Simulation summary

Formula, Symmetry, Theory, Result
YNiGe, #62, DFT (r2SCAN), unit cell volume 211.6 Å³; number of formula units Z 4
La3AuN3, #123, hybrid DFT (HSE06), unit cell volume 128.1 Å³; number of atoms in the cell 7
Zn3CdSe4, Cm, DFT (r2SCAN), unit cell volume 387.3 Å³; number of formula units Z 2
CaF2-type platinum dialuminide, -, DFT (LDA), unit cell volume 200.1 Å³; number of formula units Z 4
Cs2AsTe3, #14, hybrid DFT (HSE06), unit cell volume (24 atoms) 1076 Å³; volume per atom 44.84 Å³
SnN2, Pa-3, DFT (r2SCAN), unit cell volume (12 atoms) 131.6 Å³
Ba2Rh2Si5Ge, #38, DFT (r2SCAN), unit cell volume 393.9 Å³; number of atoms in the cell 20
MnFeOS, #160, DFT-PBEsol, "unit cell volume (hexagonal axes, Z = 3) 140.8 Å³"
SrBPO5 (strontium borophosphate), #144, hybrid DFT (HSE06), unit cell volume (24 atoms) 281.0 Å³
cinnabar-type mercury selenide, #154, DFT-PBEsol, unit cell volume (Z = 3) 151.9 Å³
PbSnSTe, #123, DFT-PBE, unit cell volume 124.4 Å³; number of formula units Z 1
RhOSe, #14, r²SCAN+rVV10, unit cell volume 169.8 Å³; number of atoms in the cell 12